Computed values

According to DFT (r2SCAN), intermetallic LaPt2 (P6/mmm) has an unscreened Drude ħω_p of 3.86 eV, a minimum unscreened plasma energy over polarizations of 3.53 eV, an energy of the lowest-lying plasmon of 8.58 eV, a percentage of solar radiation absorbed by an opaque slab of 51 %, a daylight transmission at 10 nm thickness of 17 % and a hyperbolic bandwidth of 0.00 eV.